Computed values

Formula, Space group, Theory, ρ [g/cc], Decomposition energy ΔEd (compound minus competing phases) [meV/atom], Atomisation energy per atom [eV per atom]
Ra2P2S6, P31m, r2SCAN+rVV10, 4.60, 25, 4.24